Computed values

Compound  Symmetry  Theory  Remark  Pugh's ratio B/G  Compressional wave velocity [km/s]  Transverse wave speed cT [km/s]  Average sound velocity [km/s]  ΘD [K]  Minimum lattice thermal conductivity [W/(m·K)]
BaSr2Ga4  Immm  r²SCAN  metallic, and in good metals electrons carry most of the heat  1.69  3.70  2.13  2.37  226  0.46
Ba1 Ge1 In2 Pt1  I4mm, No. 107  r²SCAN  metallic, and in good metals electrons carry most of the heat  2.20  3.55  1.89  2.11  215  0.48
Ba1 O8 S2 Sn1  P-3, No. 147  r²SCAN  -  1.41  3.64  2.20  2.43  288  0.71
C12H8BrFO  Cc, No. 9  r2SCAN+rVV10  -  3.71  2.99  1.33  1.50  203  0.65
molybdenum tribromide  P63/mcm, No. 193  r2SCAN+U+rVV10  -  2.30  2.19  1.15  1.29  124  0.26
Bi1 Mn1 O5 P1  P21/c, No. 14  r2SCAN+U  -  1.98  4.81  2.64  2.94  368  0.99
CrV2(PO4)3  C2/c  r2SCAN+U  -  2.76  8.31  4.10  4.61  603  1.8
orthorhombic dicalcium germanide  -  r²SCAN  -  1.62  4.79  2.79  3.09  304  0.63
In2 Pt9 Sc1  P4/mmm, No. 123  r²SCAN  metallic, and in good metals electrons carry most of the heat  2.82  4.29  2.11  2.36  279  0.74
Ga4 Rh3 Sr2 Zn1  P-4m2, No. 115  r²SCAN  metallic, and in good metals electrons carry most of the heat  3.71  4.21  1.88  2.12  235  0.62
Cu4 Dy3 Si4  Immm, No. 71  r²SCAN  metallic, and in good metals electrons carry most of the heat  1.39  5.42  3.28  3.63  423  1.0
Cs1 Ga1 H4  Pnma, No. 62  r²SCAN  -  1.89  2.33  1.30  1.44  160  0.38